DFT results

HgKCsF6 (space group P3m1, #156) by DFT (r2SCAN) => E_above_hull 14 meV per atom, cohesive energy per atom 2.81 eV/atom, volumetric mass density 5.04 g/cm^3, formation enthalpy with spin-orbit coupling -2.010 eV/atom
Y7Zn2H10 (space group I4/mmm) by DFT (r2SCAN) => shear modulus of elasticity 49 GPa, E 122 GPa